orthorhombic Ba2NbWN5 in Cmc2_1, orthorhombic; DFT-r2SCAN; 2p-projected electron count per N site in the occupied bands 4.2; band center ε_2p − E_VBM of occupied N states -2.14 eV
orthorhombic Y2Ag3In in Fmmm, orthorhombic; DFT-r2SCAN; 5p-projected electron count per In site in the occupied bands 2.7; mean energy of the filled indium 5p states measured from the Fermi level -2.13 eV
orthorhombic Ca3Ni4P4 in Immm, orthorhombic; DFT-r2SCAN; 3d-projected electron count per Ni site in the occupied bands 9.0; mean energy of the filled nickel 3d states measured from the Fermi level -2.09 eV; 3p-projected electron count per P site in the occupied bands 4.2; mean energy of the filled phosphorus 3p states measured from the Fermi level -4.00 eV
orthorhombic palladium diselenide (PdSe2) in Cmce, orthorhombic; r2SCAN+rVV10; 4d-projected electron count per Pd site in the occupied bands 8.7; mean energy of the filled palladium 4d states measured from the Fermi level -4.19 eV; 4p-projected electron count per Se site in the occupied bands 4.3; mean energy of the filled selenium 4p states measured from the Fermi level -3.51 eV